First-principles data

Q: What does r2SCAN meta-GGA give for Y2NiAs (space group Amm2)?
A: The resistivity times mean free path along worst axis is 35.1 ×10⁻¹⁶ Ω m².